VMn2Ga (space group P4/mmm) by GGA-PBEsol (remark: doubtful) → cell volume V (4 atoms) 47.41 Å³, volume per atom 11.85 Å³
MoRh2 (space group I4/mmm) by GGA-PBEsol → unit cell volume 84.48 Å³, number of formula units Z 2
C5H11MnNO6 (space group Cc) by r2SCAN+U+rVV10 → unit-cell volume (96 atoms) 884.2 Å³, volume per atom 9.210 Å³
K2PaI8 (space group C2/m) by r2SCAN+rVV10 → unit cell volume (22 atoms) 1085 Å³
PuZn2 (space group Fd-3m) by PET-OMat-S (machine-learned potential) → volume of the conventional unit cell 455.8 Å³, number of atoms in the cell 24
Zr2CuSi (space group C2/m) by r²SCAN → cell volume V (16 atoms) 284.5 Å³
L12 Pt3Sn (space group Pm-3m) by SCAN → cell volume 63.13 Å³, number of formula units Z 1
PuSn3 (space group Pm-3m) by r²SCAN → unit cell volume 102.0 Å³, number of formula units Z 1, volume per atom 25.50 Å³
cadmoselite (CdSe) by GGA-PBE → unit cell volume (4 atoms) 120.1 Å³, volume per atom 30.03 Å³
Cd2Mg3ZnO6 (space group P1) by GGA-PBEsol → unit cell volume (12 atoms) 157.3 Å³
CuFe2GeC2O4F12 (space group Pmna) by r2SCAN+rVV10 → cell volume V (Z = 2) 562.8 Å³
Sn2Ge2STe3 (space group P-1) by SevenNet-0 (machine-learned potential) → unit cell volume 226.4 Å³, number of formula units Z 1